r²SCAN predicts that RhAuZn (P6$_{3}$/mmc) has a permittivity at 633 nm (ε1) of -9.2 and a permittivity at 633 nm (ε2) of 20. r²SCAN predicts that Ti5NbZn2 (I4/mmm) has a permittivity at 633 nm (ε1) of 1.2 and a permittivity at 633 nm (ε2) of 22. r²SCAN predicts that Ti$_{2}$Ni$_{2}$Sn (P4$_{2}$/mnm) has a permittivity at 633 nm (ε1) of -1.8 and a permittivity at 633 nm (ε2) of 27. r²SCAN gives CaYbZn$_{4}$ (Imm2) a permittivity at 633 nm (ε1) of -11 and a permittivity at 633 nm (ε2) of 19. r²SCAN predicts that orthorhombic nickel germanide (Pnma) has a permittivity at 633 nm (ε1) of 1.2 and a permittivity at 633 nm (ε2) of 24. r²SCAN gives Mg2Rh2In (Immm) a permittivity at 633 nm (ε1) of -3.8 and a permittivity at 633 nm (ε2) of 17. r²SCAN predicts that MnCo$_{3}$N (Pm$\bar{3}$m) has a permittivity at 633 nm (ε1) of 12 and a permittivity at 633 nm (ε2) of 17. r²SCAN predicts that LaVNiP$_{2}$ (I$\bar{4}$m2) has a permittivity at 633 nm (ε1) of 2.1 and a permittivity at 633 nm (ε2) of 18. r²SCAN gives WMoRhPt (Pmmm) a permittivity at 633 nm (ε1) of -0.91 and a permittivity at 633 nm (ε2) of 37. r²SCAN predicts that YGa$_{2}$ (P6/mmm) has a permittivity at 633 nm (ε1) of 6.7 and a permittivity at 633 nm (ε2) of 14. r²SCAN gives HoGa$_{6}$ (P4/nbm) a permittivity at 633 nm (ε1) of -1.4 and a permittivity at 633 nm (ε2) of 38. r²SCAN gives ordered MnSb$_{0.5}$As$_{0.5}$ (P$\bar{6}$m2) a permittivity at 633 nm (ε1) of -5.7 and a permittivity at 633 nm (ε2) of 13.